{"formula": "Ba3Sr4B3O9F5", "sg": "P63mc, hexagonal", "xc": "r²SCAN", "modulus of rigidity (G) [GPa]": 38.9, "Young's modulus (Y) [GPa]": 99.6, "Poisson's ratio": 0.28, "volumetric mass density [g/cm³]": 4.88, "incompressibility K [GPa]": 75.1, "universal anisotropy": 0.08, "experimental value": "density = 4.814 g/cm³ (calculated from X-ray cell, X-ray diffraction)"}
{"formula": "In2Ta3Zr3", "sg": "I4mm, tetragonal", "xc": "AM05", "density of states within about 0.2 eV of the Fermi energy [states/eV per atom]": 0.806}